First-principles data

Calculations on AgSn3Y5 in P6_3/mcm, no. 193 with DFT-r2SCAN yield a net magnetic moment per formula unit of 1.56 μB.